First-principles data

HSE06 with spin–orbit coupling run on dolomite calcium magnesium carbonate, n-type carriers finished: peak thermoelectric power factor per relaxation time at 300 K = 6.8 ×10¹⁰ W/(m K² s), peak thermoelectric power factor per relaxation time at 600 K = 20 ×10¹⁰ W/(m K² s), peak thermoelectric power factor per relaxation time at 900 K = 31 ×10¹⁰ W/(m K² s)
r2SCAN with spin–orbit coupling run on MgZrN2 (I41/amd, No. 141), n-type carriers (remark: The undoped crystal's own electrons and holes change the coefficient by 10 μV/K or more up to 10¹⁸ per cm³ at 900 K, and the second set's often at heavier doping and lower temperature too. Those values hang on the gap, and on giving electrons and holes the same relaxation time. r2SCAN usually makes a gap too narrow. HSE06 gives these bands a gap of 1.57 eV) finished: peak thermoelectric power factor per relaxation time at 300 K = 3.5 ×10¹⁰ W/(m K² s), peak thermoelectric power factor per relaxation time at 600 K = 9.6 ×10¹⁰ W/(m K² s), peak thermoelectric power factor per relaxation time at 900 K = 17 ×10¹⁰ W/(m K² s)
HSE06 with spin–orbit coupling run on Y3NTe3 (P21/c, No. 14), holes finished: peak thermoelectric power factor per relaxation time at 300 K = 2.6 ×10¹⁰ W/(m K² s), peak thermoelectric power factor per relaxation time at 600 K = 6.9 ×10¹⁰ W/(m K² s), peak thermoelectric power factor per relaxation time at 900 K = 12 ×10¹⁰ W/(m K² s)
HSE06 with spin–orbit coupling run on LiAlSiO4·H2O (Pna21), electrons finished: peak thermoelectric power factor per relaxation time at 300 K = 3.0 ×10¹⁰ W/(m K² s), peak thermoelectric power factor per relaxation time at 600 K = 8.4 ×10¹⁰ W/(m K² s), peak thermoelectric power factor per relaxation time at 900 K = 15 ×10¹⁰ W/(m K² s)
r2SCAN with spin–orbit coupling run on GaSbS3 (Pnma), electrons finished: peak thermoelectric power factor per relaxation time at 300 K = 3.5 ×10¹⁰ W/(m K² s), peak thermoelectric power factor per relaxation time at 900 K = 19 ×10¹⁰ W/(m K² s)
HSE06 with spin–orbit coupling run on Cd2OS (Cmc21, No. 36), holes finished: peak thermoelectric power factor per relaxation time at 300 K = 28 ×10¹⁰ W/(m K² s), peak thermoelectric power factor per relaxation time at 600 K = 56 ×10¹⁰ W/(m K² s), peak thermoelectric power factor per relaxation time at 900 K = 74 ×10¹⁰ W/(m K² s)
HSE06 with spin–orbit coupling run on K2Pb(OH)6 (potassium hexahydroxoplumbate(IV)) (R-3, No. 148), n-type carriers finished: peak thermoelectric power factor per relaxation time at 300 K = 2.9 ×10¹⁰ W/(m K² s), peak thermoelectric power factor per relaxation time at 600 K = 7.9 ×10¹⁰ W/(m K² s), peak thermoelectric power factor per relaxation time at 900 K = 14 ×10¹⁰ W/(m K² s)
r2SCAN with spin–orbit coupling run on LiCaGaN2 (P21/c, No. 14), n-type carriers finished: peak thermoelectric power factor per relaxation time at 300 K = 11 ×10¹⁰ W/(m K² s), peak thermoelectric power factor per relaxation time at 600 K = 34 ×10¹⁰ W/(m K² s), peak thermoelectric power factor per relaxation time at 900 K = 57 ×10¹⁰ W/(m K² s)
HSE06 with spin–orbit coupling run on orthorhombic Bi2MoO6, n-type carriers finished: peak thermoelectric power factor per relaxation time at 300 K = 7.0 ×10¹⁰ W/(m K² s), peak thermoelectric power factor per relaxation time at 600 K = 15 ×10¹⁰ W/(m K² s), peak thermoelectric power factor per relaxation time at 900 K = 19 ×10¹⁰ W/(m K² s)
r2SCAN with spin–orbit coupling run on RbPt2S3 (R-3m, No. 166), holes (remark: The undoped crystal's own electrons and holes change the coefficient by 10 μV/K or more up to 10¹⁸ per cm³ at 900 K, and the second set's often at heavier doping and lower temperature too. Those values hang on the gap, and on giving electrons and holes the same relaxation time. r2SCAN usually makes a gap too narrow. HSE06 gives these bands a gap of 2.07 eV) finished: peak thermoelectric power factor per relaxation time at 300 K = 13 ×10¹⁰ W/(m K² s), peak thermoelectric power factor per relaxation time at 600 K = 16 ×10¹⁰ W/(m K² s), peak thermoelectric power factor per relaxation time at 900 K = 20 ×10¹⁰ W/(m K² s)
r2SCAN with spin–orbit coupling run on Zn2Sn2Sb3P (C2, No. 5), holes (remark: The undoped crystal's own electrons and holes change the coefficient by 10 μV/K or more up to 10¹⁹ per cm³ at 600 K and up to 10¹⁹ at 900 K, and the second set's often at heavier doping and lower temperature too. Those values, of which some even have their sign reversed, hang on the gap, and on giving electrons and holes the same relaxation time. r2SCAN usually makes a gap too narrow. HSE06 gives these bands a gap of 0.55 eV) finished: max. power factor/τ (Seebeck magnitude ≥ 100 μV/K, T = 300 K) = 3.8 ×10¹⁰ W/(m K² s), max. power factor/τ (Seebeck magnitude ≥ 100 μV/K, T = 600 K) = 17 ×10¹⁰ W/(m K² s), max. power factor/τ (Seebeck magnitude ≥ 100 μV/K, T = 900 K) = 38 ×10¹⁰ W/(m K² s)
HSE06 with spin–orbit coupling run on Al2SbP (P-4m2, No. 115), holes finished: max. power factor/τ (Seebeck magnitude ≥ 100 μV/K, T = 300 K) = 4.8 ×10¹⁰ W/(m K² s), max. power factor/τ (Seebeck magnitude ≥ 100 μV/K, T = 600 K) = 49 ×10¹⁰ W/(m K² s)